PET-OMat-S (machine-learned potential) gives TiCoSi (P63mc) an energy of formation of -0.72 eV/atom.
r²SCAN gives Ba2Au6ZnAl (R-3m) a colour CIELAB (L*) of 80, a colour CIELAB (a*) of -2, a colour CIELAB (b*) of -1 and a colour CIELAB (C*) of 3.
r2SCAN+rVV10 gives F-43m GaSb(110) on Fm-3m PbS(100) a work of separation of 0.48 J/m² and a shortest distance across of 2.40 Å.
MACE-MPA-0 (machine-learned potential) gives SnGeSi (P-3m1) a lowest optical phonon at the zone centre (negative if imaginary) of 43.72 cm⁻¹.
r²SCAN gives YPdIn2 (Cmcm) a states at the Fermi level of 0.40 per eV per atom.
N12 predicts that Fe substituting for Ni (site 1 of 2) in Ni3Se4O10Cl2 (C2/m) (11.1% Fe) (remark: not the ground state) has a net spin moment of the cell of 20 μB and a largest spin moment on one atom of 3.566 μB.
r2SCAN+U predicts that LiW6CCl18 (P1) has a gap slope with pressure of -26.3 meV/GPa, a theoretical gap slope with log volume of 0.31 eV, a theoretical least direct gap slope with log volume of 0.43 eV, a log moment slope with log volume of 0.26 and a hydrostatic bulk modulus of 11.6 GPa.
r2SCAN+D3(BJ) predicts that the (100) face of Au4In (I4/m) (thickness t = 6.6 Å) has a work function of 4.67 eV.
a dielectric-dependent hybrid + spin-orbit coupling gives a SrZr0.5Ti0.5O3/KNbO3 heterostructure (substrate: SrZr0.5Ti0.5O3(001)) (remark: this method failed a lab check: barrier for electrons) an electron barrier from the first layer into the second of -1.359 eV.
r²SCAN gives MgBeSi2P4 (I-4) (remark: signs depend on the cell's orientation) a Pockels coefficient (r63) of 1.72 pm/V, a Pockels coefficient (r41) of 1.54 pm/V, a Pockels coefficient (r13) of -0.37 pm/V and a Pockels coefficient (r51) of -0.30 pm/V.
r2SCAN+rVV10 predicts that Hg5Br2 (C2/m) has a shear modulus of 8 GPa and a Young's modulus of 22 GPa.
r²SCAN predicts that WNi4Al3 (I4/mmm) has a density of states within about 0.2 eV of the Fermi level of 0.499 states/eV per atom.
r²SCAN predicts that Ca2Rh3Ir2B4 (Fmmm) has an interband ε2 (3 eV) of 12 and an interband ε2 (5 eV) of 8.1.
r2SCAN+U and HSE06 gives ZnFeO(PO4) (Cc) a highest polar longitudinal frequency of 1144 cm-1.
Experiment gives BiF3 (phase not stated) a formation enthalpy of -909.2 kJ/mol (298.15 K). r²SCAN predicts that tysonite-type bismuth fluoride has an energy of formation of -2.60 eV/atom.
r²SCAN gives Zr3Zn3O (Fd-3m) a magnetisation of 0.034 T and a spin polarisation at Fermi level of -9 %.
GGA-PBEsol gives BeLiAgGeS4 (I-4) a lowest optical phonon at the zone centre (negative if imaginary) of 70.34 cm⁻¹.
r²SCAN gives Y2Pt3In5 (Cmc21) a states at Fermi level with spin-orbit coupling of 0.48 per eV per atom.
HSE06 + spin-orbit coupling gives ordered GeSe0.875S0.125 (P-1) a undoped conductivity over relaxation time (900 K) of 0.0028 ×10¹⁸ per Ω m s.
r²SCAN gives Ag5AuZn4 (C2/m) an interband ε2 (0.5 eV) of 122, an interband ε2 (0.75 eV) of 84, an interband ε2 (1 eV) of 49, an interband ε2 (1.25 eV) of 33, an interband ε2 (1.5 eV) of 23 and an interband ε2 (2 eV) of 15.
r²SCAN gives a-WTaSi (atomic ratio W:Ta:Si = 68:21:11) (remark: a learned potential made the glass) a Kubo-Greenwood resistivity at 300 K of 159 μΩ cm.
r2SCAN+rVV10 gives the (100) surface of La4Sb3 (I-43d) (ending in half a plane of Sb over 2 La) a work function of 3.05 eV.
GW (G₀W₀@r2SCAN) gives CaCu2O4 (Pmna) a theoretical band gap of 2.35 eV.
HSE gives Ti2Ir2BiSb (P-4m2) a lowest optical phonon at the zone centre (negative if imaginary) of 81.65 cm⁻¹.
HSE gives Sc3Cu2Zn (P4/mmm) (+1% [110] uniaxial strain) a volume of 18.0 Å³/atom.
r2SCAN + spin-orbit coupling gives Ba2MnV2O8(OH) (P21/m) a spin magnetisation of 0.23 T.
r²SCAN predicts that the (001) face of BiMoO4F (C2/m) (O termination above Mo, from the bulk band edges) has a surface ionization energy of 8.88 eV.
r²SCAN predicts that BaAuP (P-6m2) (+1.5% [0001] uniaxial strain) has a lattice constant a of 4.402 Å, a lattice constant c of 13.92 Å, a density of 7.788 g/cm³, a mean distance to the nearest neighbour of 2.840 Å, a shortest distance from P to its first shell of neighbours of 2.542 Å and a longest distance from P to its first shell of neighbours of 2.542 Å.
r2SCAN+rVV10 predicts that the (0001) face of Y6WO12 (R-3) (atoms: as cut) has a surface semilocal ionisation energy of 6.70 eV and a surface semilocal electron affinity of 3.24 eV.
r2SCAN + spin-orbit coupling gives n-type carriers in Ag2CuSbSe4 (I-42m) (remark: The undoped crystal's own electrons and holes change the coefficient by 10 μV/K or more up to 10²⁰ per cm³ at 300 K, up to 10²⁰ at 600 K and up to 10²¹ at 900 K, and the second set's often at heavier doping and lower temperature too. Those values, of which some even have their sign reversed, hang on the overlap, and on giving electrons and holes the same relaxation time. r2SCAN can close a real gap) a Seebeck coefficient at 900 K (doping 1e+18 per cm³) of 12 μV/K, a Seebeck coefficient at 900 K (doping 1e+19 per cm³) of 11 μV/K, a Seebeck coefficient at 900 K (doping 1e+20 per cm³) of -1 μV/K and a Seebeck coefficient at 900 K (doping 1e+21 per cm³) of -68 μV/K.
HSE gives a terbium vacancy defect (Vac_Tb) in Tb3CuSiSe7 (P63) (remark: 4f levels left out) a transition level above valence band (-2/-3) of 0.87 eV and a transition level below conduction band (-2/-3) of 1.48 eV.
optPBE-vdW gives Au2ZnIn3 (Pn-3m) a density of states within about 0.4 eV of the Fermi level of 0.371 states/eV per atom.